Simulation summary

When a Br substitutional on S (BrS) in pyrite-type CdS2 in Pa-3 is calculated with r2SCAN with HSE06 band edges, the transition level above valence band (0/-1) is 0.69 eV and the transition level below conduction band (0/-1) is 1.50 eV.
When Li on Mg's site in Mg4P6N12S in I-43m is calculated with HSE06 hybrid DFT (remark: further charges may be stable), the transition level above valence band (0/-1) is 0.86 eV and the transition level below conduction band (0/-1) is 5.49 eV.
When Ga vacancy in Ag2GaAlO4 in P-3m1 is calculated with r2SCAN with HSE06 band edges (remark: further charges may be stable), the transition level above valence band (+1/-2) is 0.52 eV, the transition level below conduction band (+1/-2) is 1.90 eV, the transition level above valence band (-2/-3) is 1.27 eV and the transition level below conduction band (-2/-3) is 1.16 eV.
When a Si monovacancy (VSi) in HfBaSi3O9 in P-6c2 is calculated with HSE06 hybrid DFT, the transition level above valence band (-2/-4) is 3.86 eV and the transition level below conduction band (-2/-4) is 2.62 eV.
When a K substitutional on Ba (KBa) in Ca2BaSi3O9 in P-1 is calculated with DD-RSH-CAM (remark: further charges may be stable), the transition level above valence band (0/-1) is 2.47 eV and the transition level below conduction band (0/-1) is 6.23 eV.
We ran DD-RSH-CAM on a H monovacancy (VH) in NaCa2Si3O9H in P-1 and found that its transition level above valence band (+1/0) is 2.26 eV, its transition level below conduction band (+1/0) is 7.01 eV, its transition level above valence band (0/-1) is 3.25 eV and its transition level below conduction band (0/-1) is 6.02 eV.
When a La-on-Ba antisite defect (LaBa) in PtLa2BaO5 in P4/mbm is calculated with r2SCAN with HSE06 band edges, the transition level above valence band (+1/0) is 2.83 eV and the transition level below conduction band (+1/0) is 0.84 eV.
When N on Te's site in Ge2TeSe in R3m is calculated with r2SCAN+rVV10 with HSE06 band edges, the transition level above valence band (0/-1) is 0.01 eV and the transition level below conduction band (0/-1) is 0.44 eV.